{"compound": "potassium copper phosphate", "space_group": "Cmce", "method": "r²SCAN", "energy of formation [eV per atom]": -2.01}
{"compound": "dirhodium phosphide", "space_group": "Fm-3m", "system": "(1 1 0) facet, Rh2P-terminated, with Rh2P beneath", "method": "r²SCAN", "work function [eV]": 4.80}
{"compound": "Au8InSn2", "space_group": "C2/m", "system": "(1 0 0) facet, thickness t = 22.1 Å", "method": "GGA-PBEsol", "surface energy [J/m²]": 0.63}
{"compound": "Na2MgGeO4", "space_group": "Pc", "system": "electrons", "method": "r2SCAN + SOC", "highest power factor over relaxation time (300 K) [×10¹⁰ W/(m K² s)]": 2.7, "highest power factor over relaxation time (600 K) [×10¹⁰ W/(m K² s)]": 7.4, "highest power factor over relaxation time (900 K) [×10¹⁰ W/(m K² s)]": 13}